monoclinic Hf2 Se6 Zr1 in C2/m, #12 by r2SCAN+rVV10 => Zr quadrupolar coupling constant CQ (absolute value) 8.67 MHz, max. NQR freq. (Zr) 2.60 MHz
KBaBi in P63/mmc by r2SCAN+rVV10 => hydrostatic pressure coefficient of the energy gap 85.4 meV/GPa, calculated change in band gap per unit volumetric strain -1.99 eV, calculated slope of the minimum direct gap vs. ln(V/V0) -1.99 eV, bulk modulus 23.3 GPa
chalcopyrite ZnSnP2 in I-42d, #122, (101) face, terminated by a half layer of P, with Zn beneath, from the bulk band edges by DFT-HSE06 => surface EA 3.48 eV [experimental value: ZnSnP2 (chalcopyrite, I-42d): surface electron affinity = 4.25 eV]
triclinic Cr1 F5 S1 Zn1 in P1, #1 by DFT-HSE06 => calculated lowest direct bandgap 2.72 eV
monoclinic Ge2 Ir1 La4 in C2/m, #12 by DFT-r2SCAN => bandgap calculated with spin–orbit coupling (SOC) 0.00 eV
orthorhombic Fe1 Pb1 Sn1 in Ima2, #46, spin-unpolarized by rMS-RPBEl => DOS within ~0.4 eV of EF 1.233 states/eV per atom
calcio-olivine (Ca2SiO4), calcium vacancy (V_{Ca}), Wyck. 4a, frac. coords. 0 0 0 by DFT-HSE06 => emission linewidth at 300 K for electron capture by the -1 charge state 0.75 eV
Fe2Ti3W(PO4)6 in P1 by r2SCAN+U => compression modulus 133 GPa
AgCu2TaS4 in P-42m, at 600 K by DFT-r2SCAN => frequency at which the normalised accumulated lattice thermal conductivity for 100 nm crystallites reaches 50% 30 cm^-1, frequency at which the normalised accumulated lattice thermal conductivity for 100 nm crystallites reaches 90% 73 cm^-1
orthorhombic Fe1 Rh5 Sc6 in Immm, #71 by DFT-r2SCAN => DOS at EF 0.26 per eV per atom
α-FeP4 by r2SCAN+D4 => calculated lowest direct bandgap 1.28 eV [experimental value: band gap = 0.32 eV (monoclinic, 300 K, thermal gap, twice the resistivity activation energy, resistivity vs temperature)]
SrPt6Ga4 in P-6m2 by DFT-r2SCAN => bandwidth of hyperbolic dispersion 0.00 eV, average interband ε₂ between 800 and 2500 nm 37
monoclinic Al1 O4 Ta1 in P2_1/c, #14, T = 300 K by DFT-r2SCAN => Λ_median of heat-carrying phonons 19 nm, median heat-carrier speed 3.4 km s⁻¹, median phonon lifetime (heat-carrying modes) 5.6 ps
rutile GeO2 in P4_2/mnm, #136, fluorine–antimony complex (F_{O}–Sb_{Ge}) by DFT-HSE06 => pairing energy for Fermi level at the valence band maximum (energy released on pairing) -0.77 eV, pairing energy for Fermi level in the middle of the gap (energy released on pairing) -0.77 eV, pairing energy for Fermi level at the conduction band minimum (energy released on pairing) 0.07 eV, pairing energy for neutral pair from neutral constituents (energy released on pairing) 0.07 eV
cubic As1 Au1 Sr2 in Fm-3m, #225 by r2SCAN+rVV10 => n-type DOS effective mass 1.1 m_0, electron effective density of states (Nc) at 300 K 2.8e+19 cm⁻³, splitting between the lowest and second-lowest conduction bands 1.25 eV, effective mass (holes) 0.21 m_0, valence band DOS mass 0.90 m_0, effective density of states in the valence band at 300 K 2.1e+19 cm⁻³
TiSe in Pnma by PET-OMat-S (machine-learned potential) => formation energy -1.11 eV per atom [experimental value: TiSe (phase not stated): formation enthalpy = -222 kJ/mol, or -1.15 eV/atom (298.15 K, provisional value, uncertainty 42 kJ/mol, phase homogeneity range uncertain, calorimetry)]
orthorhombic Ba2 Ge1 in Pnma, #62 by HSE06 + SOC => Sc (undoped, 300 K) -123 uV/K
Pb2As2O5 in P21/c by DFT-r2SCAN => occupation n_4p per As atom 1.8, centre of gravity of the occupied As 4p states with respect to the top of the valence band -3.85 eV, occupation n_2p per O atom 4.9, centre of gravity of the occupied O 2p states with respect to the top of the valence band -3.12 eV
cubic Ca1 La3 Sb4 in Pm-3m, #221 by r2SCAN+rVV10 => L* (CIELAB colour) 61, CIE a* 2, CIELAB b* (+ yellow, − blue) -5, C*ab 6
monoclinic Cu2 Se3 Sn1 Te1 Zn1 in Cm, #8 by SevenNet-l3i5 (machine-learned potential) => min. optical phonon freq. at Γ (imag. as negative) 50.23 cm^-1
monoclinic C12H18N4O6 in P2_1/c, #14 by r2SCAN+rVV10 => n-type DOS effective mass 6.0 m_0, electron effective density of states (Nc) at 300 K 3.7e+20 cm⁻³, splitting between the lowest and second-lowest conduction bands 0.01 eV, effective mass (holes) 11 m_0, valence band DOS mass 7.5 m_0, effective density of states in the valence band at 300 K 5.1e+20 cm⁻³
anticotunnite Li2O, substitutional silicon on the lithium site (Si_{Li}) (4-fold site), substituted fraction x = 1/32 by DFT-r2SCAN => total magnetization of the cell 1 μB, largest local magnetic moment (spin contribution) 0.088 μB
trigonal At2 Sr1 in P-3m1, #164, T = 300 K by r2SCAN+rVV10 => median speed of heat-carrying phonons along the highest-κ direction 0.82 km s⁻¹, median relaxation time of heat-carrying phonons along the highest-κ direction 12 ps
rhombohedral Mg1 Sc2 Te4 in R-3m, #166 by HSE06+D3 => min. optical phonon freq. at Γ (imag. as negative) 35.91 cm^-1
Cs3Sn4Br12 in Im-3m by r2SCAN+rVV10 => unscreened intraband plasma energy 2.18 eV, lowest volume plasmon energy Ep 0.98 eV, interband absorption onset energy 2.14 eV, width of the transparent region above the plasmon frequency 1.16 eV, solar absorptivity of the opaque material 78 %, luminous transmittance T_lum for a 10 nm thin film 75 %
tetragonal Hf1 Rh4 in I4/m, #87 by DFT-r2SCAN => L* (CIELAB colour) 87, CIE a* 1, CIELAB b* (+ yellow, − blue) 0.00, C*ab 1
tetragonal Au1 Ge2 Zr1 in P4/nmm, #129 by MACE-MPA-0 (machine-learned potential) (remark: without LO-TO splitting) => highest phonon wavenumber at q = 0 (without LO–TO splitting) 206 cm^-1
rhombohedral La8 Pt1 S3 Se4 in R-3m, #166 by r2SCAN+rVV10 => average Bader charge of La 1.58 e, average Bader charge of Pt -2.09 e, average Bader charge of Se -1.46 e, average Bader charge of S -1.57 e
trigonal SrCl2·6H2O in P321, #150 by DFT-r2SCAN => Kurtz–Perry effective second-harmonic generation coefficient dKP 0.17 pm/V, max. d_SHG (all polarizations parallel) 0.25 pm/V, Miller's ratio 0.066 pm/V
trigonal Ge7 Si1 Sn4 in P3m1, #156, (0001) biaxial strain, ε = -1% by DFT-PBEsol => min. optical phonon freq. at Γ (imag. as negative) 25.48 cm^-1
2H-NbS2 by r2SCAN+rVV10 => volume per atom 19.6 Å^3/atom
monoclinic Cu2 Ni1 Y8 in C2/m, #12 by DFT-r2SCAN => elastic stiffness constant C11 77.8 GPa, elastic stiffness constant C12 33.5 GPa, elastic stiffness constant C13 44.4 GPa, elastic stiffness constant C22 88.2 GPa, elastic stiffness constant C23 36.2 GPa, elastic stiffness constant C33 83.0 GPa